compound; space group; method; unit-cell volume (Z = 4) [Å³]; volume per atom [Å³]
Bi3 O2 S3; I4/mmm; PET-OMat-S+D3(BJ) (machine-learned potential); 654.2; 20.44